tetragonal AgInTe2 in I-42d was studied in DFT-LDA, where its volume of the unit cell (Z = 4) equals 512.6 Å³ and its volume per atom equals 32.03 Å³. Within r2SCAN meta-GGA, cubic Ba2ThGeO6 in Fm-3m is found to have a volume of the unit cell of 595.6 Å³ and a number of formula units Z of 4. cubic LiRuIn2 in Fm-3m was studied in SevenNet-0 (machine-learned potential), where its volume of the unit cell equals 279.7 Å³, its number of atoms in the cell equals 16 and its volume per atom equals 17.48 Å³. Within r2SCAN meta-GGA, orthorhombic PbO2 in Pnma is found to have a volume of the unit cell of 337.7 Å³, a number of atoms in the cell of 24 and a volume per atom of 14.07 Å³. La2ZnSi in Fm-3m was studied in MS0, where its volume of the unit cell (16 atoms) equals 406.5 Å³ and its volume per atom equals 25.40 Å³. Within rigid-ion Morse (force field), perovskite MgGeO3 in Pnma is found to have a volume of the unit cell (Z = 4) of 187.9 Å³. Within HSE06 hybrid DFT, orthorhombic ZrPtZn in Cmcm is found to have a volume of the unit cell (Z = 4) of 209.1 Å³ and a volume per atom of 17.42 Å³. tetragonal Sc4Mg3Ag3 in P4/nmm was studied in r2SCAN meta-GGA, where its volume of the unit cell (Z = 2) equals 418.4 Å³ and its volume per atom equals 20.92 Å³. Within GGA-PBEsol, Co2NiCu3Zn3Al3 in Cmm2 is found to have a volume of the unit cell (24 atoms) of 287.9 Å³. Within r2SCAN meta-GGA, trigonal KMnVF6 in P312 is found to have a volume of the unit cell of 143.3 Å³, a number of atoms in the cell of 9 and a volume per atom of 15.92 Å³. orthorhombic LaTcO2N in Pmc2_1 was studied in r2SCAN meta-GGA, where its volume of the unit cell (Z = 4) equals 251.2 Å³. Within vdW-DF3-opt1, cubic TiRh7 in Fm-3m is found to have a volume of the unit cell of 439.9 Å³ and a number of formula units Z of 4. monoclinic Li3CdGeP3 in Cc was studied in r2SCAN meta-GGA, where its volume of the unit cell (32 atoms) equals 593.0 Å³. tetragonal Co2AgCu in P4mm was studied in GGA-PBE, where its volume of the unit cell (4 atoms) equals 51.93 Å³ and its volume per atom equals 12.98 Å³. Within PET-OMat-S (machine-learned potential), trigonal MgPb5Se3Te3 in P3m1 is found to have a volume of the unit cell of 483.0 Å³ and a number of formula units Z of 1. Pb6C5Ge in P3m1 was studied in rev-vdW-DF2, where its volume of the unit cell equals 250.1 Å³ and its number of formula units Z equals 1. PdAuZn10 in C2/m was studied in HISS, where its volume of the unit cell (Z = 2) equals 348.6 Å³. Within r2SCAN meta-GGA, orthorhombic Sr2Rh2Zn in Immm is found to have a volume of the unit cell of 224.2 Å³ and a number of atoms in the cell of 10. Ni3ZrS3 in R-3 was studied in r2SCAN meta-GGA, where its volume of the unit cell (hexagonal axes) equals 625.0 Å³ and its number of atoms in the cell equals 42. Within r2SCAN meta-GGA, monoclinic IrBi2 in C2/m is found to have a volume of the unit cell (12 atoms) of 319.8 Å³. GaB2N2P in I-4m2 was studied in SevenNet-0 (machine-learned potential) (remark: doubtful: it relaxed to a cell whose proportions differ from the given one's by over 8%), where its volume of the unit cell (12 atoms) equals 114.2 Å³ and its volume per atom equals 9.516 Å³. Within rigid-ion Morse (force field), rhombohedral Co2Cr3FeO8 in R-3m (remark: not the ground state) is found to have a volume of the unit cell (hexagonal axes, 42 atoms) of 439.9 Å³. Within HSE06 hybrid DFT, rhombohedral MgCdPt3Si in R3m is found to have a volume of the unit cell (hexagonal axes) of 292.7 Å³ and a number of atoms in the cell of 18. Within PBE+D3, monoclinic InB3P2Sb2 in Pm is found to have a volume of the unit cell (8 atoms) of 142.8 Å³ and a volume per atom of 17.85 Å³.